DFT results

1. orthorhombic Cs3ClF6 in Immm: DFT (r2SCAN) energy above hull 16 meV/atom, cohesive energy 2.92 eV/atom, density 4.01 g/cm³
2. tetragonal AlBAs2 in P-4m2, under biaxial strain of +1.5% in the (001) plane, other dimensions fixed: hybrid DFT (HSE06) lowest optical phonon at the zone centre (negative if imaginary) 86.02 cm⁻¹
3. rhombohedral Co3Cu3C2 in R32: MGGAC magnetic moment 0.30 μB per atom
4. hexagonal Ba3PtIn3Sn2 in P-62m: DFT (r2SCAN) plasma frequency 2.73 eV, rms Fermi velocity 3.99 ×10⁵ m/s, resistivity times mean free path 29.0 ×10⁻¹⁶ Ω m², lowest plasma frequency 2.46 eV, highest plasma frequency 2.85 eV, resistivity times mean free path along best axis 25.8 ×10⁻¹⁶ Ω m²